Zr4AsP3 (space group Pm-3m) by GGA-PBEsol → minimum optical phonon frequency ω_min at the Γ point (imaginary modes negative) 88.04 cm^-1
GdIr2Ga2 (space group I4/mmm) by MACE-MPA-0 (machine-learned potential) → minimum optical phonon frequency ω_min at the Γ point (imaginary modes negative) 67.51 cm^-1
MoFe2Ni (space group I-4m2, #119) by r²SCAN → R at λ = 450 nm 64 %, R at λ = 550 nm 59 %, R at λ = 633 nm 58 %, R at λ = 650 nm 58 %
InGaS3 (space group Cmc21, #36), S_In, Δμ at the growth limit of lowest defect ΔH_f by r2SCAN+rVV10 with HSE06 band edges → formation energy with the Fermi level at midgap 1.62 eV
Nb2CoCu (space group I4/mmm, #139) by r2SCAN+rVV10 → mean density of states in a window of roughly ±0.2 eV centred on E_F 0.842 states/eV per atom
MgAg12Al6 (space group R-3) by r²SCAN → C15 -16.2 GPa
Mg3Cr4(PO4)6 (space group P-1, #2) by r2SCAN+U → P–O nearest-neighbor distance 1.48 Å, Cr–O nearest-neighbor distance 1.89 Å, Mg–O nearest-neighbor distance 1.99 Å
Pb2TmSbO6 (space group R-3) by r²SCAN → B/G 2.29, v_l 4.76 km/s, S-wave velocity V_S 2.50 km/s, Debye velocity 2.80 km/s, Debye temperature (Θ_D) 345 K, minimum lattice thermal conductivity κ_min 0.93 W/mK